DFT results

Ba2 In1 La1 S5 (Cmc2$_1$, orthorhombic), at 600 K by r²SCAN+rVV10 → median group velocity v$_g$ of the heat carriers in the most thermally resistive direction 1.3 km/s, κ-weighted median phonon lifetime for transport along the least conductive direction 3.8 ps
Cr1 O8 Rb1 S2 (P-3, trigonal), at 300 K by r²SCAN+U → median group velocity v$_g$ of the heat carriers in the most thermally resistive direction 1.7 km/s
BiAl2S4 (P4/nnc), at 600 K by r²SCAN → median group velocity v$_g$ of the heat carriers in the most thermally resistive direction 1.6 km/s, κ-weighted median phonon lifetime for transport along the least conductive direction 23 ps
HfGeTe4 (Cmc21), at 300 K by r²SCAN+rVV10 → v$_{median}$ of heat carriers along the axis of largest κ 1.4 km/s, median lifetime of heat-carrying phonons along the direction of highest thermal conductivity 21 ps
GaSiSe (R-3m), at 600 K by r²SCAN+rVV10 → median group velocity v$_g$ of the heat carriers in the most thermally resistive direction 1.4 km/s, κ-weighted median phonon lifetime for transport along the least conductive direction 52 ps
B1 Rb1 S3 (P2$_1$/c, monoclinic), at 600 K by r²SCAN → v$_{median}$ of heat carriers along the axis of largest κ 1.8 km/s, median lifetime of heat-carrying phonons along the direction of highest thermal conductivity 0.82 ps
Ca2 O4 Pt1 (Pbam, orthorhombic), at 600 K by r²SCAN → v$_{median}$ of heat carriers along the axis of largest κ 2.9 km/s, median lifetime of heat-carrying phonons along the direction of highest thermal conductivity 3.9 ps
ordered GaSe$_{0.5}$S$_{0.5}$ (P-3m1, trigonal), at 600 K by r²SCAN+rVV10 → v$_{median}$ of heat carriers along the axis of largest κ 2.0 km/s, median lifetime of heat-carrying phonons along the direction of highest thermal conductivity 15 ps
Br6 Hf1 V1 (P-31m, trigonal), at 300 K by r²SCAN+U+rVV10 → median group velocity v$_g$ of the heat carriers in the most thermally resistive direction 0.80 km/s, κ-weighted median phonon lifetime for transport along the least conductive direction 11 ps
S2 Sc1 Tl1 (P6$_3$/mmc, hexagonal), at 300 K by r²SCAN → median group velocity v$_g$ of the heat carriers in the most thermally resistive direction 2.2 km/s, κ-weighted median phonon lifetime for transport along the least conductive direction 17 ps
Br1 Dy1 S1 (Pmmn, orthorhombic), at 300 K by r²SCAN+rVV10 → v$_{median}$ of heat carriers along the axis of largest κ 1.4 km/s, median lifetime of heat-carrying phonons along the direction of highest thermal conductivity 12 ps
K2 O3 Zr1 (Pnma, orthorhombic), at 300 K by r²SCAN → v$_{median}$ of heat carriers along the axis of largest κ 3.4 km/s, median lifetime of heat-carrying phonons along the direction of highest thermal conductivity 0.68 ps